Computed values

Crystal & Functional & Remark & Result & experimental value \\
\hline
ferroelectric orthorhombic HfO2(100)/Ge4As2Te7(0001) heterointerface & r²SCAN+rVV10 with HSE06 band edges & - & valence-band offset (film minus the substrate) -3.38 eV & - \\
AlInP2(100) [zincblende (110)]/CdSnP2(110) heterointerface & r²SCAN+rVV10 with dielectric-dependent hybrid r²SCAN band edges & not checked against measurements & valence-band offset (film minus the substrate) -0.41 eV; conduction-band offset (film minus the substrate) 0.68 eV & - \\
SiSe2(100)/WSe2(0001) heterointerface & r²SCAN+rVV10 with HSE06 band edges & - & valence-band offset (film minus the substrate) -1.11 eV; conduction-band offset (film minus the substrate) 0.127 eV & - \\
cubic HfO2(110)/cubic CdSe(110) heterointerface & r²SCAN+rVV10 with HSE06 band edges & - & valence-band offset (film minus the substrate) -2.02 eV; conduction-band offset (film minus the substrate) 2.02 eV & - \\
MgF2(100)/HfSiO4(110) heterointerface, fit 2 & r²SCAN+rVV10 with HSE06 band edges & - & valence-band offset (film minus the substrate) -2.58 eV; conduction-band offset (film minus the substrate) -0.243 eV & - \\
C2/m HgCdO2(100) on I-42m Cu2CdSnTe4(101) & r²SCAN+rVV10 with HSE06 band edges & - & valence-band offset (film minus the substrate) -1.78 eV; conduction-band offset (film minus the substrate) -0.44 eV & - \\
MgTiO3(0001)/rhombohedral Ga2O3(0001) heterointerface & r²SCAN+rVV10 with HSE06 band edges & - & valence-band offset (film minus the substrate) -0.754 eV; conduction-band offset (film minus the substrate) -0.122 eV & - \\
F-43m GaAs(110) on I4/mmm Ba2ZnN2(001) & r²SCAN+rVV10 with HSE06 band edges & - & valence-band offset (film minus the substrate) -0.758 eV; conduction-band offset (film minus the substrate) -0.636 eV & - \\
AlN(10-10)/hexagonal GaN(10-10) heterointerface & r²SCAN+rVV10 with HSE06 band edges & - & valence-band offset (film minus the substrate) -0.850 eV; conduction-band offset (film minus the substrate) 1.59 eV & the interface of GaN with AlN: valence band offset = 0.57 eV (in size, listed as AlN/GaN, c-sapphire substrate), conduction band offset = 2.05 eV (in size, along [0001]) \\
AlP(110)/tetragonal PbTiO3(100) heterointerface & r²SCAN+rVV10 with HSE06 band edges & - & valence-band offset (film minus the substrate) 1.25 eV; conduction-band offset (film minus the substrate) 0.66 eV & - \\
PdP2O6(210)/As2Te3(001) heterointerface & r²SCAN+rVV10 with HSE06 band edges & - & valence-band offset (film minus the substrate) -1.81 eV; conduction-band offset (film minus the substrate) 1.48 eV & - \\
GdTaO4(001)/Cu2ZnSnS4(100) heterointerface & r²SCAN+rVV10 with HSE06 band edges & 4f levels left out & valence-band offset (film minus the substrate) -2.44 eV; conduction-band offset (film minus the substrate) 1.83 eV & - \\
R-3m MgCN2(01-12) on P4/nmm SnO(001) & r²SCAN+rVV10 with HSE06 band edges & - & valence-band offset (film minus the substrate) -1.65 eV; conduction-band offset (film minus the substrate) 3.14 eV & - \\
Sr2TiO4(001)/orthorhombic perovskite BaTiO3(100) heterointerface & r²SCAN+rVV10 with HSE06 band edges & - & valence-band offset (film minus the substrate) -0.251 eV; conduction-band offset (film minus the substrate) -0.232 eV & - \\
Amm2 BaTiO3(100) on P42/mnm MnO2(100) & r²SCAN+rVV10 with HSE06 band edges & - & valence-band offset (film minus the substrate) -0.66 eV; conduction-band offset (film minus the substrate) 1.08 eV & - \\
LiCl(100)/hexagonal MoTe2(0001) heterointerface & r²SCAN+rVV10 with HSE06 band edges & - & valence-band offset (film minus the substrate) -2.64 eV; conduction-band offset (film minus the substrate) 4.04 eV & - \\
AlTaO4(010)/Ca4As2O(001) heterointerface & r²SCAN+rVV10 with HSE06 band edges & - & valence-band offset (film minus the substrate) -3.11 eV; conduction-band offset (film minus the substrate) 0.00890 eV & - \\
FeGa3(111)/Sb2Te3(0001) heterointerface & r²SCAN+rVV10 with HSE06 band edges & - & valence-band offset (film minus the substrate) -0.343 eV; conduction-band offset (film minus the substrate) 0.366 eV & - \\
hexagonal GaN(0001)B/MoSe2(0001) heterointerface, fit 2 & r²SCAN+rVV10 with HSE06 band edges & - & valence-band offset (film minus the substrate) -0.373 eV; conduction-band offset (film minus the substrate) 1.43 eV & - \\
Ba2OTe(001)/Cu2ZnSiTe4(110) heterointerface & r²SCAN+rVV10 with HSE06 band edges & - & valence-band offset (film minus the substrate) -0.51 eV; conduction-band offset (film minus the substrate) 1.03 eV & - \\
MgB4(101)/RbTbSe2(10-14) heterointerface & r²SCAN+rVV10 with HSE06 band edges & 4f levels left out & valence-band offset (film minus the substrate) 1.71 eV; conduction-band offset (film minus the substrate) -0.15 eV & - \\
KSnAs(10-10)/BaZrO3(100) heterointerface & r²SCAN+rVV10 with HSE06 band edges & - & valence-band offset (film minus the substrate) 3.92 eV; conduction-band offset (film minus the substrate) 0.105 eV & - \\
LiI(100)/SrCaSn(001) heterointerface & r²SCAN+rVV10 with HSE06 band edges & - & valence-band offset (film minus the substrate) -3.74 eV; conduction-band offset (film minus the substrate) 0.600 eV & - \\
Cu3PSe4(010)/Ca2PI(0001) heterointerface & r²SCAN+rVV10 with HSE06 band edges & - & valence-band offset (film minus the substrate) 0.405 eV; conduction-band offset (film minus the substrate) -0.848 eV & - \\